Compound	Symmetry	Method	Result
Ta2AgTe4	C2/m	HSE06	unit cell volume (Z = 2) 357.0 Å³
ScLiB2C2	Imm2	r²SCAN	unit-cell volume 100.7 Å³; number of atoms in the cell 12
ThNb2O6	C2/m	r²SCAN	volume of the unit cell (18 atoms) 254.5 Å³
TaZrSc6	Pmm2	MACE-MPA-0 (machine-learned potential)	cell volume 179.7 Å³; number of formula units Z 1; volume per atom 22.46 Å³
Zn7GeS12H12F4	C2	r²SCAN	volume of the conventional unit cell (72 atoms) 1290 Å³
Al2InP3	Imm2	r²SCAN	conventional cell volume 265.2 Å³; number of formula units Z 2; volume per atom 22.10 Å³
Sn3Si5GeC3	Cm	HSE06	unit cell volume 434.4 Å³; number of atoms in the cell 24
MgSrSe2	R-3m	PBEsol	volume of the conventional unit cell (hexagonal axes, Z = 3) 296.6 Å³
ZnAuZrMg	F-43m	PBEsol+SOC	cell volume V 282.9 Å³; number of formula units Z 4; volume per atom 17.68 Å³
TaYPb2O6	Fm-3m	r²SCAN	conventional cell volume (Z = 4) 586.0 Å³; volume per atom 14.65 Å³
FeNiAl2	P4/mmm	MACE-MPA-0 (machine-learned potential)	unit cell volume (4 atoms) 47.22 Å³
Pb2K2AsP	R3m	r²SCAN	cell volume V (hexagonal axes) 586.8 Å³; number of formula units Z 3
AlGa3P3As	Amm2	PET-OMAD-S (machine-learned potential)	volume of the conventional unit cell 333.0 Å³; number of formula units Z 2
VLuS4	I4_1/amd	r²SCAN	volume of the conventional unit cell (24 atoms) 555.7 Å³; volume per atom 23.15 Å³
cubic BiLi3	-	LDA	volume of the unit cell (Z = 4) 283.4 Å³; volume per atom 17.71 Å³
Ti4ZnN2S	P-6m2	r²SCAN	unit-cell volume 100.5 Å³; number of formula units Z 1